CuHPO4 (R-3) by DFT (r2SCAN) -> B/G ratio 1.48, vl 5.13 km s⁻¹, vt 3.06 km s⁻¹, average speed of sound 3.38 km s⁻¹, characteristic Debye temperature Θ 443 K, κ_min 1.2 W/(m·K)
Gd₂Hf₂O₇ (C2/m) by DFT (r2SCAN) -> elastic tensor component C11 271 GPa, elastic tensor component C12 103 GPa, elastic tensor component C13 101 GPa, elastic tensor component C22 125 GPa, elastic tensor component C23 80.9 GPa, elastic tensor component C33 158 GPa
langasite Ba₃Fe₃NbSi₂O₁₄ by r2SCAN+U -> bulk modulus 91 GPa
CuRuO₄ (Pnc2) by vdW-DF-cx -> magnetic moment per atom 0.0 μB per atom
HfZrSbAs (P-3m1), (11-20) surface, 9.7 Å film by hybrid DFT (HSE06) -> N(E) within ~0.2 eV of EF 0.323 states/eV per atom
LiSr₂AuO₄ (P4/mmm), +2% biaxial strain in the (001) plane by SevenNet-0 (machine-learned potential) -> volume per atom 15 Å^3/atom
TiNbGaC (P6₃/mmc), randomly substituted solid solution by DFT (r2SCAN) -> E_form -0.8 eV per atom
LuAs₂P (Pm) by DFT (r2SCAN) -> E_form -0.8 eV per atom